Simulation summary

Task: estimate the r²SCAN result for PdAuSn4 in P4/mmm, #123.
Answer: g(E_F) 0.39 per eV per atom

Q: What does r²SCAN give for La2MnPt4Sb3 in P-4m2?
A: The g(E_F) is 0.42 per eV per atom.